Computed values

According to AM05, AgAlSTe (space group Pmm2, no. 25) has a unit cell volume of 104.3 Å³ and a number of formula units Z of 1. According to HISS, Hf4C3O (space group Cmmm, no. 65) has a unit cell volume (Z = 2) of 195.5 Å³. According to r²SCAN, Rb3Eu(BO3)2 (space group Pnnm) has a unit cell volume of 388.8 Å³ and a number of formula units Z of 2. At the rVV10 level, Bi2Sb2S3Se3 (space group R3m, no. 160) shows a unit cell volume (hexagonal axes) of 825.1 Å³ and a number of atoms in the cell of 30. At the vdW-DF3-opt1 level, AlAuSiSe4 (space group I-4, no. 82) shows a unit cell volume of 330.9 Å³ and a number of atoms in the cell of 14. According to r²SCAN, Sc2InGaN4 (space group Cmmm) has a unit cell volume (16 atoms) of 181.3 Å³. According to GGA-PBEsol, In2Te (space group C2/m, no. 12) has a unit cell volume of 353.8 Å³, a number of formula units Z of 4 and a volume per atom of 29.48 Å³. According to DFT-LDA, hexagonal Ag2O (space group P-3m1, no. 164) has a unit cell volume of 40.19 Å³ and a number of formula units Z of 1. At the MACE-MPA-0 (machine-learned potential) level, MgPbSn4Se6 (space group C2/m, no. 12) shows a unit cell volume (24 atoms) of 655.3 Å³ and a volume per atom of 27.30 Å³. At the PET-OMat-S (machine-learned potential) level, Mg3BN3 (space group P4/mmm, no. 123) shows a unit cell volume of 76.40 Å³ and a number of formula units Z of 1. According to HSE, P2Te2O9 (space group Cc, no. 9) has a unit cell volume of 696.8 Å³ and a number of formula units Z of 4. According to r²SCAN, HfSn2O4 (space group P4_2/mbc, no. 135) has a unit cell volume (28 atoms) of 481.8 Å³. At the r²SCAN level, Al2In2SrBaTe8 (space group P422, no. 89) shows a unit cell volume of 518.0 Å³ and a number of formula units Z of 1. According to HSE, RuRhTa2 (space group P4/mmm, no. 123) has a unit cell volume (Z = 1) of 62.74 Å³ and a volume per atom of 15.69 Å³. At the GGA-PBEsol level, LiYNa2I5Br (space group P1, no. 1) shows a unit cell volume of 358.9 Å³ and a number of atoms in the cell of 10. According to r²SCAN, TiTaMoIr (space group F-43m) has a unit cell volume (Z = 4) of 250.7 Å³. According to r²SCAN, BaMnSb2 (space group P4/nmm) has a unit cell volume (Z = 2) of 248.4 Å³. According to CAM-B3LYP, Na2MgSiSe4 (space group I-42m, no. 121) has a unit cell volume of 437.0 Å³, a number of formula units Z of 2 and a volume per atom of 27.32 Å³. At the r²SCAN level, CdSb2 (space group I4_122, no. 98) shows a unit cell volume of 386.8 Å³, a number of atoms in the cell of 12 and a volume per atom of 32.23 Å³. At the GGA-PBEsol level, TaP (space group I4_1md, no. 109) shows a unit cell volume (Z = 4) of 123.8 Å³. At the rVV10 level, Nb2VRh (space group P4/mmm) shows a unit cell volume of 65.53 Å³ and a number of atoms in the cell of 4. According to AM05, Rb2CdTiO4 (space group I-4) has a unit cell volume of 300.8 Å³ and a number of atoms in the cell of 16. According to r2SCAN+U, V7CdF16 (space group Immm, no. 71) has a unit cell volume of 616.3 Å³, a number of formula units Z of 2 and a volume per atom of 12.84 Å³. According to r²SCAN, Ag15MoI2F12 (space group C2/m) has a unit cell volume of 1010 Å³ and a number of atoms in the cell of 60. At the MACE-MPA-0 (machine-learned potential) level, Cu4W (space group I4/m, no. 87) (remark: doubtful: it relaxed to a cell whose proportions differ from the given one's by over 8%) shows a unit cell volume (10 atoms) of 126.6 Å³. According to r²SCAN, LaAsF8 (space group C2/c, no. 15) has a unit cell volume of 734.0 Å³ and a number of formula units Z of 4. At the r²SCAN level, La3ZnGa2 (space group P-3m1) shows a unit cell volume of 321.8 Å³, a number of formula units Z of 2 and a volume per atom of 26.82 Å³. According to r²SCAN, Rb3KCu2P2 (space group Pm) has a unit cell volume of 227.8 Å³, a number of formula units Z of 1 and a volume per atom of 28.47 Å³. At the EAM (force field) level, Ag2Au3Pt5 (space group P1, no. 1) shows a unit cell volume (Z = 1) of 156.4 Å³. According to HSE, CaZnSi (space group P63/mmc) has a unit cell volume (Z = 2) of 128.3 Å³ and a volume per atom of 21.38 Å³. According to HSE, Pt3Ag5 (space group Cmmm) has a unit cell volume (Z = 2) of 264.5 Å³. At the r²SCAN level, Zn3Hg2MgTe6 (space group P3m1, no. 156) shows a unit cell volume (Z = 1) of 380.3 Å³ and a volume per atom of 31.70 Å³.